According to SevenNet-0 (machine-learned potential), rhombohedral Ga4AlNAs4 (R3m, no. 160) has a unit-cell volume (hexagonal axes, Z = 3) of 641.5 Å³.
At the r2SCAN level, rhombohedral Rb2Zn3PtF12 (R-3m, no. 166) shows a unit-cell volume (hexagonal axes) of 857.0 Å³ and a number of atoms in the cell of 54.
According to PET-MAD-S 1.6 (machine-learned potential), HfTa2NbSi4 (Pmm2) has a unit-cell volume (Z = 1) of 130.8 Å³.
According to MACE-MPA-0 (machine-learned potential), Cr7S8 (C2/m) (remark: not the ground state) has a unit-cell volume (30 atoms) of 466.9 Å³.
At the MACE-MPA-0 (machine-learned potential) level, orthorhombic K5Sr2P3 (Fmmm, no. 69) shows a unit-cell volume (Z = 4) of 1320 Å³.
At the SevenNet-l3i5 (machine-learned potential) level, rhombohedral In7PN4Sb2 (R3m, no. 160) shows a unit-cell volume (hexagonal axes, Z = 3) of 908.3 Å³ and a volume per atom of 21.63 Å³.
According to r2SCAN+rVV10, TiMo (Pm-3m) has a unit-cell volume (2 atoms) of 31.10 Å³.
At the r2SCAN-L level, rhombohedral V2CoC (R3m, no. 160) shows a unit-cell volume (hexagonal axes, 12 atoms) of 130.5 Å³ and a volume per atom of 10.87 Å³.